r2SCAN + spin-orbit coupling run on Ba₃Al₄O₉ in P1̄, electron carriers finished: Seebeck coefficient α for a doping density of 1e+18/cm³ at 900 K = -536 μV/K, Seebeck coefficient α for a doping density of 1e+19/cm³ at 900 K = -340 μV/K, Seebeck coefficient α for a doping density of 1e+20/cm³ at 900 K = -157 μV/K
r2SCAN + spin-orbit coupling run on CaPdF6 in R-3, holes (remark: The holes are so heavy that they may hop rather than move in bands, which the calculation assumes) finished: Seebeck coefficient α for a doping density of 1e+18/cm³ at 900 K = 895 μV/K, Seebeck coefficient α for a doping density of 1e+19/cm³ at 900 K = 697 μV/K, Seebeck coefficient α for a doping density of 1e+20/cm³ at 900 K = 498 μV/K, Seebeck coefficient α for a doping density of 1e+21/cm³ at 900 K = 299 μV/K
HSE06 + spin-orbit coupling run on BiTe₂ in C2/m, positive charge carriers (holes) finished: Seebeck coefficient α for a doping density of 1e+18/cm³ at 900 K = 8 μV/K, Seebeck coefficient α for a doping density of 1e+19/cm³ at 900 K = 81 μV/K, Seebeck coefficient α for a doping density of 1e+20/cm³ at 900 K = 210 μV/K, Seebeck coefficient α for a doping density of 1e+21/cm³ at 900 K = 93 μV/K
HSE06 + spin-orbit coupling run on Sr₃Lu₂O₆ in I4/mmm, positive charge carriers (holes) finished: Seebeck coefficient α for a doping density of 1e+18/cm³ at 900 K = 795 μV/K, Seebeck coefficient α for a doping density of 1e+19/cm³ at 900 K = 597 μV/K, Seebeck coefficient α for a doping density of 1e+20/cm³ at 900 K = 400 μV/K, Seebeck coefficient α for a doping density of 1e+21/cm³ at 900 K = 217 μV/K